Simulation summary

Task: estimate the r²SCAN+rVV10 result for Sr3TaAs3O (Pnma, No. 62).
Answer: shear modulus G 23.8 GPa, Young's modulus (Y) 61.5 GPa, Poisson ratio 0.29, crystal density 5.15 g/cm³, hydrostatic bulk modulus 49.0 GPa and universal elastic anisotropy (AU) 0.84

Q: What does r2SCAN give for Zn2Si2SbAs3 (C2)?
A: The shear modulus G is 44 GPa and the Young's modulus (Y) is 110 GPa.

Task: estimate the r2SCAN result for clinopyroxene CaZnGe2O6 (C2/c, No. 15).
Answer: shear modulus G 50 GPa and Young's modulus (Y) 130 GPa

Task: estimate the r2SCAN result for SrZrSi2O7 (P21/c, No. 14).
Answer: shear modulus G 54.0 GPa, Young's modulus (Y) 139 GPa, Poisson ratio 0.29, crystal density 3.91 g/cm³, hydrostatic bulk modulus 106 GPa and universal elastic anisotropy (AU) 0.79

Q: What does r2SCAN give for ScGaS2 (P63/mmc)?
A: The shear modulus G is 30.9 GPa, the Young's modulus (Y) is 77.1 GPa, the Poisson ratio is 0.25, the crystal density is 3.53 g/cm³, the hydrostatic bulk modulus is 51.1 GPa and the universal elastic anisotropy (AU) is 0.14.

Q: What does r²SCAN+rVV10 give for Mg2HgCdSe4 (I-42m, No. 121)?
A: The shear modulus G is 15.1 GPa, the Young's modulus (Y) is 41.2 GPa, the Poisson ratio is 0.37, the crystal density is 5.15 g/cm³, the hydrostatic bulk modulus is 51.8 GPa and the universal elastic anisotropy (AU) is 1.3.

Task: estimate the r2SCAN result for VRe3N2 (P-6m2).
Answer: shear modulus G 243 GPa and Young's modulus (Y) 605 GPa

Task: estimate the r2SCAN result for Fe4RhPd (F-43m, No. 216).
Answer: shear modulus G 80.0 GPa, Young's modulus (Y) 210 GPa, Poisson ratio 0.31, crystal density 9.31 g/cm³, hydrostatic bulk modulus 187 GPa and universal elastic anisotropy (AU) 0.50

Task: estimate the r2SCAN result for Sc6Ni5Pt (Cmmm, No. 65).
Answer: shear modulus G 48.9 GPa, Young's modulus (Y) 129 GPa, Poisson ratio 0.32, crystal density 6.57 g/cm³, hydrostatic bulk modulus 122 GPa and universal elastic anisotropy (AU) 0.03

Task: estimate the r²SCAN+rVV10 result for Li8PbHg4Sn3Te16 (P-4, No. 81).
Answer: shear modulus G 10 GPa and Young's modulus (Y) 27 GPa

Q: What does LDA give for MoOs2Ir2 (R-3m, No. 166)?
A: The shear modulus G is 212 GPa and the Young's modulus (Y) is 538 GPa.

Task: estimate the r²SCAN+rVV10 result for Li3SbSe4 (Pmn21, No. 31).
Answer: shear modulus G 11 GPa and Young's modulus (Y) 28 GPa

Task: estimate the r²SCAN+rVV10 result for Hf4CuSi3 (Pmm2, No. 25).
Answer: shear modulus G 96 GPa and Young's modulus (Y) 240 GPa

Q: What does r²SCAN+U give for CaV3O8 (C2/m)?
A: The shear modulus G is 40.7 GPa, the Young's modulus (Y) is 102 GPa, the Poisson ratio is 0.26, the crystal density is 3.34 g/cm³, the hydrostatic bulk modulus is 61.3 GPa and the universal elastic anisotropy (AU) is 1.1.

Q: What does r2SCAN give for Er2Al3Si2 (C2/m, No. 12)?
A: The shear modulus G is 73.5 GPa, the Young's modulus (Y) is 176 GPa, the Poisson ratio is 0.20, the crystal density is 6.05 g/cm³, the hydrostatic bulk modulus is 95.9 GPa and the universal elastic anisotropy (AU) is 0.20.

Task: estimate the r²SCAN+rVV10 result for VF5 (I4, No. 79).
Answer: shear modulus G 11 GPa and Young's modulus (Y) 26 GPa

Task: estimate the r2SCAN result for La2Cu2Al3 (C2/m, No. 12).
Answer: shear modulus G 40.8 GPa, Young's modulus (Y) 104 GPa, Poisson ratio 0.27, crystal density 5.56 g/cm³, hydrostatic bulk modulus 76.7 GPa and universal elastic anisotropy (AU) 0.45

Q: What does r²SCAN+U give for Na12Co4NbO4(CO3)4(PO4)3 (P1, No. 1)?
A: The shear modulus G is 23 GPa and the Young's modulus (Y) is 62 GPa.

Task: estimate the r²SCAN+U result for La3MoO7 (P212121, No. 19).
Answer: shear modulus G 58.6 GPa, Young's modulus (Y) 151 GPa, Poisson ratio 0.29, crystal density 6.31 g/cm³, hydrostatic bulk modulus 111 GPa and universal elastic anisotropy (AU) 0.48

Q: What does r2SCAN give for CaY2Al6 (P6/mmm, No. 191)?
A: The shear modulus G is 58.4 GPa, the Young's modulus (Y) is 136 GPa, the Poisson ratio is 0.17, the crystal density is 3.27 g/cm³, the hydrostatic bulk modulus is 64.4 GPa and the universal elastic anisotropy (AU) is 0.82.

Task: estimate the r2SCAN result for Ir5PdAl6 (Cmmm, No. 65).
Answer: shear modulus G 59.5 GPa, Young's modulus (Y) 165 GPa, Poisson ratio 0.38, crystal density 12.6 g/cm³, hydrostatic bulk modulus 235 GPa and universal elastic anisotropy (AU) 17

Task: estimate the r2SCAN result for TbCd2 (P6/mmm, No. 191).
Answer: shear modulus G 35.1 GPa, Young's modulus (Y) 88.5 GPa, Poisson ratio 0.26, crystal density 8.76 g/cm³, hydrostatic bulk modulus 59.4 GPa and universal elastic anisotropy (AU) 0.44

Task: estimate the r2SCAN result for HfCuSi (P4/nmm, No. 129).
Answer: shear modulus G 102 GPa, Young's modulus (Y) 254 GPa, Poisson ratio 0.24, crystal density 9.89 g/cm³, hydrostatic bulk modulus 163 GPa and universal elastic anisotropy (AU) 0.16

Task: estimate the r²SCAN+rVV10 result for Sc10Ge3Sb3 (P-62m, No. 189).
Answer: shear modulus G 60 GPa and Young's modulus (Y) 146 GPa

Q: What does r2SCAN give for Mg6ZnGa5 (Cmmm, No. 65)?
A: The shear modulus G is 27.4 GPa, the Young's modulus (Y) is 70.7 GPa, the Poisson ratio is 0.29, the crystal density is 4.25 g/cm³, the hydrostatic bulk modulus is 55.4 GPa and the universal elastic anisotropy (AU) is 0.17.

Q: What does r2SCAN give for YNiCu11 (C2/m, No. 12)?
A: The shear modulus G is 52.1 GPa, the Young's modulus (Y) is 139 GPa, the Poisson ratio is 0.34, the crystal density is 8.45 g/cm³, the hydrostatic bulk modulus is 143 GPa and the universal elastic anisotropy (AU) is 0.51.

Task: estimate the r2SCAN result for MgMn2N2 (C2/m, No. 12).
Answer: shear modulus G 109 GPa and Young's modulus (Y) 252 GPa

Q: What does r2SCAN give for Zn2Al2SbAsTe2 (P21, No. 4)?
A: The shear modulus G is 31 GPa and the Young's modulus (Y) is 78 GPa.

Q: What does r2SCAN give for Pt5Au (Pmmn, No. 59)?
A: The shear modulus G is 49 GPa and the Young's modulus (Y) is 137 GPa.

Q: What does r²SCAN+D4 give for alpha-GeSe?
A: The shear modulus G is 20 GPa and the Young's modulus (Y) is 47 GPa.

Q: What does PBEsol give for Rh4Pd6CdSi5 (Pm, No. 6)?
A: The shear modulus G is 46 GPa and the Young's modulus (Y) is 127 GPa.

Q: What does r2SCAN give for Ni3ZnN (Pm-3m)?
A: The shear modulus G is 76.1 GPa, the Young's modulus (Y) is 204 GPa, the Poisson ratio is 0.34, the crystal density is 8.21 g/cm³, the hydrostatic bulk modulus is 216 GPa and the universal elastic anisotropy (AU) is 0.62.